Task: estimate the r2SCAN meta-GGA result for HfIr₄Sn₆ (space group I4̄2m).
Answer: ε″ (interband, 0.5 eV) 51, ε″ (interband, 0.75 eV) 27, ε″ (interband, 1 eV) 16, ε″ (interband, 1.25 eV) 13, ε″ (interband, 1.5 eV) 12 and ε″ (interband, 2 eV) 12

Q: What does r2SCAN meta-GGA give for Zr₄PtAu (space group P4/mcc)?
A: The ε″ (interband, 3 eV) is 12 and the ε″ (interband, 5 eV) is 8.3.

Task: estimate the r2SCAN meta-GGA result for BaMgPdSn₂ (space group P4/nmm).
Answer: ε″ (interband, 3 eV) 10 and ε″ (interband, 5 eV) 5.3

Task: estimate the r2SCAN meta-GGA result for YScRh₂ (space group Fm3̄m).
Answer: ε″ (interband, 3 eV) 6.6 and ε″ (interband, 5 eV) 11